Calculated properties

When ordered HfS1.5Se0.5 in P-3m1 is calculated with r2SCAN+D3(BJ), the unit cell volume is 277.6 Å³, the number of atoms in the cell is 12 and the volume per atom is 23.14 Å³.

We ran LDA on Sc3SiN in P4/mbm and found that its volume of the conventional unit cell (10 atoms) is 155.0 Å³ and its volume per atom is 15.50 Å³.

We ran r2SCAN on CaNi2Cu4 in I4/mmm and found that its volume of the conventional unit cell (14 atoms) is 185.9 Å³.

We ran r2SCAN on Zr8C4O in P-4m2 and found that its unit-cell volume is 205.9 Å³, its number of atoms in the cell is 13 and its volume per atom is 15.84 Å³.

When Y5Sc3P8 in R-3m is calculated with r2SCAN, the cell volume (hexagonal axes) is 1028 Å³, the number of formula units Z is 3 and the volume per atom is 21.42 Å³.

When Ta3Co3Ge2Si in P-6 is calculated with PBE, the volume of the unit cell (9 atoms) is 125.4 Å³.

We ran r2SCAN on SrCuLaSe3 in P21/m and found that its cell volume (Z = 2) is 331.6 Å³.

When Y5Ga2Sb2 in Cmce is calculated with r2SCAN+rVV10, the volume of the unit cell is 954.7 Å³, the number of formula units Z is 4 and the volume per atom is 26.52 Å³.